Calculated properties

When BiSnSe (P3m1, no. 156) is calculated with r2SCAN+rVV10, the conventional cell volume is 181.2 Å³ and the number of atoms in the cell is 6.
When RbBS3 (P2_1/c, no. 14) is calculated with LDA, the conventional cell volume is 432.8 Å³, the number of atoms in the cell is 20 and the volume per atom is 21.64 Å³.
We ran GGA-PBEsol on GaInZn4Au2La2 (C222, no. 21) and found that its conventional cell volume is 403.2 Å³, its number of atoms in the cell is 20 and its volume per atom is 20.16 Å³.
When PtRuMn6N2 (P4/mmm, no. 123) is calculated with GGA-PBEsol (remark: doubtful), the conventional cell volume (10 atoms) is 109.6 Å³ and the volume per atom is 10.96 Å³.